{"formula": "HfZr2O6", "sg": "I4/mmm", "xc": "PBE", "cell volume V (Z = 2) [Å³]": 199.8, "volume per atom [Å³]": 11.10}
{"formula": "SnGe4Si", "sg": "P3m1", "xc": "PBE", "cell volume V (Z = 1) [Å³]": 151.3}
{"formula": "Ba2OI2", "sg": "Ibam", "xc": "r2SCAN+rVV10", "cell volume V (Z = 4) [Å³]": 708.8, "volume per atom [Å³]": 35.44}
{"formula": "Ni9Ge2Sb", "sg": "P4/mmm", "xc": "r²SCAN", "cell volume V (Z = 1) [Å³]": 138.4}